Crystal  Space group  Method  Result
C2H10Cl4N2Zn  P212121, no. 19  r2SCAN+rVV10  cell volume V 919.6 Å³; number of atoms in the cell 76; volume per atom 12.10 Å³
Al3NPAs  P3m1, no. 156  vdW-DF-cx  unit cell volume 108.1 Å³; number of atoms in the cell 6; volume per atom 18.02 Å³
NiMgO3  R-3, no. 148  MACE-MPA-0 (machine-learned potential)  conventional cell volume (hexagonal axes, 30 atoms) 288.5 Å³
CuVTa  Cmmm, no. 65  BEEF-vdW  unit-cell volume (12 atoms) 177.6 Å³; volume per atom 14.80 Å³
In3AlAs4  P-43m, no. 215  WC  unit cell volume 213.1 Å³; number of formula units Z 1; volume per atom 26.64 Å³
CrTa2  I4/mmm, no. 139  DFT (PBEsol)  cell volume 92.93 Å³; number of atoms in the cell 6
Ti2MgC  P63/mmc, no. 194  DFT (PBEsol)  conventional cell volume 121.2 Å³; number of atoms in the cell 8
LiTaO2  R3m  DFT (PBEsol)  volume of the conventional unit cell (hexagonal axes, 12 atoms) 114.2 Å³
SrO  P4/nmm  DFT (LDA)  unit-cell volume (4 atoms) 61.57 Å³; volume per atom 15.39 Å³
Sn2Co2La  P4/nmm, no. 129  DFT (r2SCAN)  unit-cell volume (Z = 2) 212.2 Å³
Mo2AlC  R3m  r2SCAN+SOC  volume of the conventional unit cell (hexagonal axes, 12 atoms) 158.4 Å³; volume per atom 13.20 Å³
Y5Te3  P63/mcm  r2SCAN+rVV10  unit cell volume 430.4 Å³; number of formula units Z 2
PtMnLa3Pr  I-4m2, no. 119  DFT (PBE)  cell volume (48 atoms) 1437 Å³; volume per atom 29.94 Å³
Ca2GeTe4  P21/m, no. 11  DFT (r2SCAN)  volume of the conventional unit cell 460.5 Å³; number of atoms in the cell 14; volume per atom 32.89 Å³
Zn2Pt2La  I4/mmm, no. 139  DFT (PBEsol)  cell volume 189.1 Å³; number of atoms in the cell 10; volume per atom 18.91 Å³
TaBiCs2O6  Fm-3m, no. 225  r2SCAN+rVV10  volume of the conventional unit cell 587.6 Å³; number of formula units Z 4; volume per atom 14.69 Å³
Ga3InP2As2  R3m, no. 160  DFT (r2SCAN)  volume of the conventional unit cell (hexagonal axes) 548.0 Å³; number of formula units Z 3
PdKCs2Cl5F  Cm, no. 8  hybrid DFT (HSE06)  unit-cell volume 593.8 Å³; number of formula units Z 2
Pt3Zn3Sn2  R3m  PET-OMAD-S (machine-learned potential)  unit-cell volume (hexagonal axes) 449.3 Å³; number of formula units Z 3; volume per atom 18.72 Å³
W2Si3C5  R3m, no. 160  PET-OMAD-S (machine-learned potential)  unit cell volume (hexagonal axes, Z = 3) 337.3 Å³; volume per atom 11.24 Å³
rock-salt NiH  -  DFT (r2SCAN)  unit cell volume (8 atoms) 49.84 Å³; volume per atom 6.230 Å³
Ru4EuB4  P42/n, no. 86  DFT (PBE)  volume of the conventional unit cell (18 atoms) 226.8 Å³; volume per atom 12.60 Å³
TaW3Ni2  Fmm2  hybrid DFT (HSE06)  unit cell volume 342.2 Å³; number of formula units Z 4; volume per atom 14.26 Å³
C16H17N5O2  Cc  r2SCAN+rVV10  unit cell volume (Z = 4) 1430 Å³
ScNbAs2  R3m  DFT (r2SCAN)  volume of the conventional unit cell (hexagonal axes, 12 atoms) 228.1 Å³
Ag5PdSn2  R3m  DFT (PBEsol)  unit cell volume (hexagonal axes) 426.5 Å³; number of atoms in the cell 24; volume per atom 17.77 Å³
IrPd2Zn4  I4/mmm  DFT (r2SCAN)  volume of the conventional unit cell (Z = 2) 212.4 Å³; volume per atom 15.17 Å³
zinc-blende HfC  -  DFT (PBE)  unit-cell volume 128.1 Å³; number of atoms in the cell 8
NbP  I41md  PET-OMat-S (machine-learned potential)  cell volume (8 atoms) 129.2 Å³; volume per atom 16.15 Å³
InAgAu2  Pmm2, no. 25  PET-MAD-S 1.6 (machine-learned potential)  unit cell volume (4 atoms) 75.49 Å³
C7H8N2OS  P21/c, no. 14  r2SCAN+rVV10  conventional cell volume (Z = 4) 744.0 Å³; volume per atom 9.790 Å³
PbGe2O6  P-31m  DFT (r2SCAN)  volume of the unit cell (Z = 1) 97.11 Å³